First-principles data

Calculations on BaAg4TeSe2 in Cmcm with r2SCAN+rVV10 yield a unit cell volume (Z = 4) of 800.3 Å³.
With DFT (PBEsol), we obtain for Ti4MnCu3 in P4/mmm a unit cell volume (Z = 1) of 109.3 Å³.
With PET-OMat-S (machine-learned potential), we obtain for Ga₂Al₅As₅Sb₂ in R3m a unit cell volume (hexagonal axes, Z = 3) of 1061 Å³.
With r2SCAN+U, we obtain for V2F7 in C2/c a unit cell volume of 514.4 Å³ and a number of atoms in the cell of 36.
Calculations on Cr₂MoO₉ in P4/mmm with CHGNet 0.3.0 (machine-learned potential) yield a unit cell volume (12 atoms) of 155.9 Å³ and a volume per atom of 12.99 Å³.
With PET-OMat-S (machine-learned potential), we obtain for Y₄AgHg₂In in R3̄m a unit cell volume (hexagonal axes) of 616.7 Å³ and a number of atoms in the cell of 24.
With HISS, we obtain for Cu₂HgSnTe₂Se₂ in Fmm2 a unit cell volume of 872.3 Å³ and a number of formula units Z of 4.
With r2SCAN meta-GGA, we obtain for HfNiAs in R3m a unit cell volume (hexagonal axes) of 703.8 Å³ and a number of formula units Z of 15.